Computed values

Q: What does r²SCAN give for CdZnS2 [Pna2_1]?
A: The cell volume V is 356.9 Å³, the number of atoms in the cell is 16 and the volume per atom is 22.31 Å³.

Task: estimate the PBEsol result for Pb2SeTe [R-3m].
Answer: cell volume V (hexagonal axes) 369.6 Å³ and number of atoms in the cell 12

Q: What does vdW-DF-cx give for Mo2N [I41/amd]?
A: The cell volume V is 142.8 Å³ and the number of atoms in the cell is 12.

Q: What does r²SCAN give for tetragonal WSi2 [I4/mmm]?
A: The cell volume V (Z = 2) is 80.57 Å³.

Task: estimate the BEEF-vdW result for HfAg2In [P2/m].
Answer: cell volume V (Z = 1) 82.77 Å³

Task: estimate the r2SCAN+D3(BJ)-ATM result for Mg4Se2I3Br [Cm].
Answer: cell volume V (20 atoms) 550.1 Å³ and volume per atom 27.50 Å³

Task: estimate the r2SCAN+rVV10 result for Cs4AsI [P4/mmm].
Answer: cell volume V (Z = 1) 333.7 Å³

Q: What does r2SCAN+U give for KFePdF6 [P42/mmc]?
A: The cell volume V (Z = 2) is 273.6 Å³.

Q: What does PBEsol give for MgCdPd3Si [R3m]?
A: The cell volume V (hexagonal axes, 18 atoms) is 285.9 Å³.

Q: What does MACE-MPA-0+D3(BJ) (machine-learned potential) give for InYO3 [P3m1]?
A: The cell volume V is 65.93 Å³, the number of formula units Z is 1 and the volume per atom is 13.19 Å³.

Task: estimate the r2SCAN+rVV10 result for Sc3C2Cl [P-3m1].
Answer: cell volume V 89.28 Å³ and number of formula units Z 1

Q: What does HSE06 give for YAgOSe [P4/nmm]?
A: The cell volume V (Z = 2) is 146.0 Å³ and the volume per atom is 18.25 Å³.

Task: estimate the rev-vdW-DF2 result for HfS2 [R-3m].
Answer: cell volume V (hexagonal axes) 400.5 Å³ and number of atoms in the cell 18

Task: estimate the PBEsol result for Sr3Zn6Al3PbGe2 [Fmm2].
Answer: cell volume V 1254 Å³ and number of atoms in the cell 60

Q: What does EAM (force field) give for FeCoPdNi [Pm] (remark: doubtful: it relaxed to a cell whose proportions differ from the given one's by over 8%)?
A: The cell volume V (Z = 3) is 146.2 Å³.

Q: What does PBE give for HfLiGa [P-6m2]?
A: The cell volume V is 51.89 Å³ and the number of formula units Z is 1.

Q: What does PBEsol give for Ir2Ni4In2C [P4/mmm]?
A: The cell volume V is 114.4 Å³ and the number of atoms in the cell is 9.

Q: What does r2SCANh give for cubic perovskite KTaO3?
A: The cell volume V is 63.10 Å³, the number of formula units Z is 1 and the volume per atom is 12.62 Å³.

Q: What does r²SCAN give for ScRu2Bi [Fm-3m]?
A: The cell volume V (Z = 4) is 270.2 Å³.

Task: estimate the r2SCAN+rVV10 result for Cm2SiAt2 [P-3m1].
Answer: cell volume V 175.3 Å³ and number of atoms in the cell 5

Q: What does HSE06 give for Cs2La2SSe3 [P3m1]?
A: The cell volume V is 282.1 Å³ and the number of formula units Z is 1.

Q: What does PBE+D3(BJ) give for calcite CaCO3 [R-3c]?
A: The cell volume V (hexagonal axes) is 371.6 Å³ and the number of formula units Z is 6.

Q: What does r2SCAN+rVV10 give for SrZnSnSe4 [I222]?
A: The cell volume V is 385.7 Å³, the number of atoms in the cell is 14 and the volume per atom is 27.55 Å³.

Q: What does r²SCAN give for 1:2 ordered perovskite Ba3CaTa2O9?
A: The cell volume V (Z = 1) is 220.6 Å³ and the volume per atom is 14.71 Å³.

Task: estimate the r²SCAN result for La6CoNi3 [P2_1/c].
Answer: cell volume V (20 atoms) 539.8 Å³ and volume per atom 26.99 Å³

Task: estimate the r2SCAN+U result for IrV3O9 [C2/c].
Answer: cell volume V (52 atoms) 798.7 Å³

Task: estimate the r2SCAN+rVV10 result for Cu2(CO3)Br2 [C2].
Answer: cell volume V (Z = 2) 248.8 Å³

Task: estimate the PBEsol result for Zr2PdPt3Si4 [C222].
Answer: cell volume V 314.7 Å³ and number of atoms in the cell 20

Task: estimate the HSE06 result for Cs8NiPt3As8 [C2/m].
Answer: cell volume V (40 atoms) 1372 Å³ and volume per atom 34.31 Å³

Q: What does BEEF-vdW give for W3Pt [Pm-3n]?
A: The cell volume V is 128.5 Å³, the number of formula units Z is 2 and the volume per atom is 16.06 Å³.

Q: What does r2SCAN+SOC give for RbKPtF6 [P312]?
A: The cell volume V is 182.5 Å³ and the number of atoms in the cell is 9.

Q: What does AM05 give for CsRb2NbSe3Te [Cm]?
A: The cell volume V is 645.5 Å³ and the number of formula units Z is 2.